Nb4W2Ge3C3 (C2/c) by DFT-r2SCAN → electrons per atom (filled shells, Ge 4p) 2.8, band centre from the Fermi level (filled shells, Ge 4p) -3.62 eV, electrons per atom (filled shells, C 2p) 3.2, band centre from the Fermi level (filled shells, C 2p) -5.26 eV
Y4BiSbSe2 (P2/m) by r2SCAN+rVV10 → electrons per atom (filled shells, Y 4d) 2.1, electrons per atom (filled shells, Bi 6s) 1.6, band centre from the Fermi level (filled shells, Bi 6s) -11.48 eV, electrons per atom (filled shells, Bi 6p) 3.8, band centre from the Fermi level (filled shells, Bi 6p) -2.80 eV, electrons per atom (filled shells, Sb 5s) 1.5